Al4O12Si3 (space group I4122); HSE06; calculated direct gap Eg^dir: 6.99 eV
Al4PtSi (space group R-3m); SCAN; DOS within ~0.2 eV of EF: 0.290 states/eV per atom
KCl (100) (Fm-3m) on a PbS (100) (Fm-3m) substrate; r2SCAN+rVV10; work of separation per unit area: 0.462 J m-2; shortest distance across the interface: 3.20 Å; interfacial dipole energy: -0.544 eV
Y3AsO7 (space group Cmcm), holes; HSE06+SOC; (PF/τ)_max (300 K): 6.0 ×10¹⁰ W/(m K² s); (PF/τ)_max (600 K): 14 ×10¹⁰ W/(m K² s); (PF/τ)_max (900 K): 20 ×10¹⁰ W/(m K² s)
CrMoNbTa (space group F-43m); r2SCAN; shortest Nb–Mo distance: 2.74 Å; shortest Ta–Cr distance: 2.74 Å; shortest Ta–Mo distance: 2.74 Å
As4BeGe2Zn (space group I-4), O_As defect; r2SCAN with HSE06 band edges; number of unpaired spins in charge state 0: 1; number of unpaired spins in charge state -1: 0.00
Rh2RuZr3 (space group P-3m1), Sc_Zr defect (next to 5 Rh and 3 Ru), 1 out of 18; PBEsol; ΔE_sub: -0.47 eV
SrNi2S4 (space group P21/m); r2SCAN; me* (DOS): 1.2 m0; effective density of states in the conduction band at room temperature: 3.5e+19 per cm³; energy separation to the next conduction band: 0.85 eV; hole effective mass: 4.2 m0; m*_DOS,h: 4.9 m0; NV (300 K): 2.7e+20 per cm³
Ca2Ge4Sc3 (space group Pnma); r2SCAN; Bader partial charge averaged over Ca sites: 1.35 e; Bader partial charge averaged over Sc sites: 1.50 e; Bader partial charge averaged over Ge sites: -1.80 e
BaPd5 (space group P6/mmm); r2SCAN; ħω_p: 4.05 eV; square root of the mean-square Fermi velocity: 3.67 ×10⁵ m/s; resistivity–mean free path product (ρλ): 11.7 ×10⁻¹⁶ Ω m²; ωp,min: 3.65 eV; largest principal value of ωp: 4.75 eV; electrical resistivity times electron mean free path (ρ·λ) for transport along the best axis: 8.21 ×10⁻¹⁶ Ω m²
BaTiSi3O9 (0001) (P-6c2)/CrBr3 (0001) (R-3) heterojunction; r2SCAN+rVV10 with HSE06 band edges; Ev(BaTiSi3O9) - Ev(CrBr3): -0.193 eV; Ec(BaTiSi3O9) - Ec(CrBr3): 1.87 eV
Li4O5Te (space group P-1); r2SCAN; Frohlich constant for electrons: 3.10; binding energy of the electron polaron: 217 meV; electron polaron effective mass: 1.3 m0; hole Fröhlich coupling constant: 6.90; averaged LO-phonon energy ELO: 67 meV
F5LaSn (space group C2/c); HSE06; calculated direct gap Eg^dir: 5.20 eV; calculated band gap with SOC: 5.12 eV; calculated minimum direct band gap with spin-orbit coupling: 5.18 eV
Im-3 CoSb3(110) on P42/mnm ZnF2(100); r2SCAN+rVV10; shortest distance across the interface: 1.93 Å
MoW6 (space group C2/m); SCAN; DOS within ~0.2 eV of EF: 0.441 states/eV per atom
C14H12O3 (space group P-1); r2SCAN+rVV10; conduction-band effective mass: 3.40 m0